Computed values

According to PBEsol, KNdSe₂ in R3̄m, No. 166 (remark: another spin order may be lower) has a total spin moment per formula unit of 3.0 μB.
At the r2SCAN+D4 level, BiSbTeS₂ in Pnma, No. 62 shows a total spin moment per formula unit of 0.00 μB.
At the PBE0 level, Ba₃Bi₄O₁₂ in P4/mmm, No. 123 shows a total spin moment per formula unit of 0.00 μB.
At the PBEsol level, IrPd₃Pt₄P in Cmcm, No. 63 shows a total spin moment per formula unit of 0.00 μB.
At the r2SCAN+rVV10 level, Sc5Hf3N8 in R-3m shows a total spin moment per formula unit of 0.00 μB.
At the r2SCAN level, Gd₆UO₁₂ in R3̄, No. 148 shows a total spin moment per formula unit of 0.00 μB.
According to r2SCAN+rVV10, InNbF₈ in P2₁, No. 4 has a total spin moment per formula unit of 0.00 μB.
According to optB88-vdW, BiNi₂F₉ in P321, No. 150 (remark: another spin order may be lower) has a total spin moment per formula unit of 2.01 μB.
According to r2SCAN, Zr₄Ir₇Ga₆ in Im3̄m, No. 229 has a total spin moment per formula unit of 0.83 μB.
At the r2SCAN level, Co₂₁Sn₂B₆ in Fm3̄m, No. 225 shows a total spin moment per formula unit of 26.80 μB.
According to r2SCAN, FeCoP in P6̄2m, No. 189 (remark: the magnetic order is undecided) has a total spin moment per formula unit of 2.22 μB.
At the r2SCAN level, Ni₄SiO₇ in P6₃, No. 173 shows a total spin moment per formula unit of 0.00 μB.
According to BLYP, K₂MnTe₂ in Ibam, No. 72 (remark: other calculations of this phase find no net moment) has a total spin moment per formula unit of 5.0 μB.
According to r2SCAN, CuCrIrO6 in P-31c has a total spin moment per formula unit of 0.00 μB.
According to PBEsol, TiCoPtAl in Pmmm, No. 47 (remark: another spin order may be lower) has a total spin moment per formula unit of 0.76 μB.
At the r2SCAN level, CaB2O4 in Ama2 shows a total spin moment per formula unit of 0.00 μB.
At the r2SCAN level, Ni6H in P-3m1 shows a total spin moment per formula unit of 3.82 μB.
At the PBEsol level, Be₄TiV in F4̄3m, No. 216 shows a total spin moment per formula unit of 2.25 μB.
At the PBE level, Ni₂FeMo in P4/mmm, No. 123 (remark: another spin order may be lower) shows a total spin moment per formula unit of 3.42 μB.
At the r2SCAN level, MnNiAs in Pnma, No. 62 shows a total spin moment per formula unit of 4.0 μB.
According to r2SCAN+U, CuCoMnF₆ in Pc, No. 7 (remark: the magnetic order is undecided) has a total spin moment per formula unit of 0.00 μB.
At the r2SCAN level, B2 MgHg shows a total spin moment per formula unit of 0.00 μB.
According to HSE06, Mg₄MnSe₄Te in I4̄, No. 82 (remark: another spin order may be lower) has a total spin moment per formula unit of 5.0 μB.
According to r2SCAN, Pd₃CuZn₂ in P4/mmm, No. 123 has a total spin moment per formula unit of 0.00 μB.